Simulation summary

| Formula | Symmetry | Case | Theory | Remark | Result |
|---|---|---|---|---|---|
| Ca2Ga2SiO6(OH)2 | I-42m | holes | HSE06 + spin-orbit coupling | The holes are so heavy that they may hop rather than move in bands, which the calculation assumes | maximum power factor divided by relaxation time at room temperature 7.5 ×10¹⁰ W/(m K² s); maximum power factor divided by relaxation time at 600 K 5.9 ×10¹⁰ W/(m K² s); maximum power factor divided by relaxation time at 900 K 5.1 ×10¹⁰ W/(m K² s) |
| triclinic S₄I₂O₁₅ | P1 | hole-type charge carriers | HSE06 + spin-orbit coupling | The holes are so heavy that they may hop rather than move in bands, which the calculation assumes | maximum power factor divided by relaxation time at room temperature 3.8 ×10¹⁰ W/(m K² s); maximum power factor divided by relaxation time at 600 K 3.8 ×10¹⁰ W/(m K² s); maximum power factor divided by relaxation time at 900 K 3.4 ×10¹⁰ W/(m K² s) |
| LiAl(PO4)(OH) | P-1 | electrons | HSE06 + spin-orbit coupling | - | maximum power factor divided by relaxation time at room temperature 3.0 ×10¹⁰ W/(m K² s); maximum power factor divided by relaxation time at 600 K 8.2 ×10¹⁰ W/(m K² s); maximum power factor divided by relaxation time at 900 K 15 ×10¹⁰ W/(m K² s) |
| tetragonal Ga₅Yb | I4/mmm | conduction-band electrons | r²SCAN + spin-orbit coupling | The undoped crystal's own electrons and holes change the coefficient by 10 μV/K or more up to 10²¹ per cm³ at 300 K, up to 10²¹ at 600 K and up to 10²¹ at 900 K, and the second set's often at heavier doping and lower temperature too. Those values hang on the overlap, and on giving electrons and holes the same relaxation time. r2SCAN can close a real gap | maximum power factor divided by relaxation time at room temperature 21 ×10¹⁰ W/(m K² s) |
| tetragonal Ga₂CuAsSe₂ | I4̄m2 | conduction-band electrons | HSE06 + spin-orbit coupling | - | peak thermoelectric power factor per relaxation time at 600 K for a thermopower magnitude of 100 μV/K or more 3.2 ×10¹⁰ W/(m K² s) |
| monoclinic ScBiAg₂Se₄ | P2/m | hole-type charge carriers | HSE06 + spin-orbit coupling | - | maximum power factor divided by relaxation time at room temperature 19 ×10¹⁰ W/(m K² s); maximum power factor divided by relaxation time at 600 K 48 ×10¹⁰ W/(m K² s); maximum power factor divided by relaxation time at 900 K 74 ×10¹⁰ W/(m K² s) |
| monoclinic Bi₂S₃ | C2/m | hole-type charge carriers | r²SCAN + spin-orbit coupling | The undoped crystal's own electrons and holes change the coefficient by 10 μV/K or more up to 10¹⁹ per cm³ at 600 K and up to 10²⁰ at 900 K, and the second set's often at heavier doping and lower temperature too. Those values, of which some even have their sign reversed, hang on the gap, and on giving electrons and holes the same relaxation time. r2SCAN usually makes a gap too narrow. HSE06 gives these bands a gap of 0.62 eV | maximum power factor divided by relaxation time at room temperature 6.0 ×10¹⁰ W/(m K² s); maximum power factor divided by relaxation time at 600 K 15 ×10¹⁰ W/(m K² s) |
| Ta3SBr7 | Cm | holes | r²SCAN + spin-orbit coupling | The undoped crystal's own electrons and holes change the coefficient by 10 μV/K or more up to 10¹⁸ per cm³ at 600 K and up to 10¹⁹ at 900 K, and the second set's often at heavier doping and lower temperature too. Those values, of which some even have their sign reversed, hang on the gap, and on giving electrons and holes the same relaxation time. r2SCAN usually makes a gap too narrow. HSE06 gives these bands a gap of 1.58 eV; The holes are so heavy that they may hop rather than move in bands, which the calculation assumes | maximum power factor divided by relaxation time at room temperature 8.2 ×10¹⁰ W/(m K² s); maximum power factor divided by relaxation time at 600 K 6.4 ×10¹⁰ W/(m K² s); maximum power factor divided by relaxation time at 900 K 5.1 ×10¹⁰ W/(m K² s) |